{"formula": "alpha-lanthanum disulfide", "sg": "P21/c", "case": "neutral lanthanum vacancy, in the lanthanum-rich limit", "xc": "DFT-r2SCAN", "E_f (unrelaxed) [eV]": 9.12}